Simulation summary

CuSbTe (space group Cm, monoclinic) / r2SCAN meta-GGA / cell volume V 340.8 Å³ / number of atoms in the cell 12 / volume per atom 28.40 Å³
HfZrS₆ (space group Pm, monoclinic) / DFT-LDA / cell volume V 154.5 Å³ / number of formula units Z 1
TiTaRu₂ (space group Cmcm, orthorhombic) / r2SCAN meta-GGA / cell volume V (16 atoms) 241.1 Å³
scheelite-type zirconium orthosilicate / r2SCAN meta-GGA / cell volume V (Z = 4) 236.5 Å³